First-principles data

wurtzite boron phosphide / r2SCAN / NLO coefficient d_powder 4.31 pm/V / maximum SHG coefficient d for parallel pump and harmonic polarizations 5.11 pm/V / Miller's delta 0.010 pm/V